Formula  Symmetry  Case  Method  Remark  Result
La3BeInS7  P63  at a temperature of 600 K  r2SCAN  -  frequency below which heat is carried (50%) 34 cm-1; frequency below which heat is carried (90%) 104 cm-1
Bi3Zn2Ta3O14  R-3m  -  r2SCAN  -  field gradient Vzz (Bi) 23.9 ×10²¹ V/m²; field gradient's asymmetry (Bi) 0.28; quadrupole coupling size (Bi) 243 MHz; highest NQR line (Bi) 40.3 MHz; field gradient Vzz (Ta) -16.6 ×10²¹ V/m²; field gradient's asymmetry (Ta) 0.76
Sc5Rh6Sn  Immm  -  r2SCAN  -  absorption of a small sphere in water (400 to 700 nm) 18 μm²/μm³; absorption of a small sphere in water (700 to 1350 nm) 5.9 μm²/μm³
KGaGeSeS3  P1  -  r2SCAN  -  mean electronic relative permittivity 4.692; long-wavelength refractive index (mean over directions) 2.166
Ni7PdSi8  P-1  Fe in dilute solid solution  r2SCAN  it replaces Pd  heat of solution at saturation 0.04 eV; change of volume -6.8 Å³ per solute atom
Rb3BaGd2Lu2O7N  Cm  -  r²SCAN+rVV10  -  magnetic moment 0.00 μB per atom
Na4BiPu3S8  R-3m  -  r2SCAN  -  electron density of states mass 15 m_e; effective density of conduction states at 300 K 1.4e+21 per cm³; distance to the next conduction band of its spin 0.00 eV; distance to the conduction bottom of the other spin 0.62 eV; hole density of states mass 23 m_e; effective density of valence states at 300 K 2.8e+21 per cm³
Mg2ZrO4  C2/m  -  r2SCAN  -  elastic constant (C46) 33.0 GPa
CoNi12Au3  P4/mmm  -  PET-OMat-S (machine-learned potential)  -  volume 12.1 Å³ per atom
Ni5Cu7  Pmm2  Va_Ni⁰ (site 2 of 5), 48 atoms/cell  r²SCAN+rVV10  -  density of states within about 0.4 eV of the Fermi level 0.735 states/eV per atom; spin polarisation near the Fermi level -48.04 %; net spin moment of the cell 9.127 μB; largest spin moment on one atom 0.659 μB
SnGe4C  Cm  (010) surface, 5.7 Å film  HSE06  doubtful: it includes the strain energy of another functional's geometry  surface energy 0.95 J/m²
Ba2MnPt4Sn3  P-4m2  -  r2SCAN  -  plasma frequency 2.95 eV; rms Fermi velocity 4.15 ×10⁵ m/s; resistivity times mean free path 26.7 ×10⁻¹⁶ Ω m²; lowest plasma frequency 1.09 eV; highest plasma frequency 3.54 eV; resistivity times mean free path along best axis 19.0 ×10⁻¹⁶ Ω m²